{"compound": "Al2 Ga3 In1 N4 P2", "space_group": "C2", "method": "SevenNet-l3i5 (machine-learned potential)", "unit cell volume [Å³]": 354.0, "number of formula units Z": 2}
{"compound": "Ga1 Mn2", "space_group": "Fmmm", "method": "GGA-PBEsol", "unit cell volume [Å³]": 301.3, "number of atoms in the cell": 24, "volume per atom [Å³]": 12.55}
{"compound": "Mg2TaN3", "space_group": "Cmc21", "method": "r²SCAN", "unit cell volume [Å³]": 316.3, "number of atoms in the cell": 24}
{"compound": "As1 La1 Ni1", "space_group": "P-6m2", "method": "r²SCAN", "unit cell volume [Å³]": 61.71, "number of formula units Z": 1}
{"compound": "Fe5 Ga1 La1", "space_group": "Pnma", "method": "GGA-PBE", "unit cell volume [Å³]": 421.1, "number of formula units Z": 4, "volume per atom [Å³]": 15.04}
{"compound": "Nb3 S5 Se3 Sn1", "space_group": "P3m1", "method": "GFN1-xTB (tight binding)", "remark": "doubtful: it relaxed to a cell whose proportions differ from the given one's by over 8%", "unit cell volume (12 atoms) [Å³]": 204.3, "volume per atom [Å³]": 17.02}
{"compound": "ordered InGa0.5Al0.5S3", "space_group": "P-6m2", "method": "GGA-PBEsol", "unit cell volume [Å³]": 206.5, "number of atoms in the cell": 10}
{"compound": "Al2 O6 Ti1 Zn1", "space_group": "R3", "method": "GGA-PBEsol", "unit cell volume (hexagonal axes) [Å³]": 279.7, "number of atoms in the cell": 30}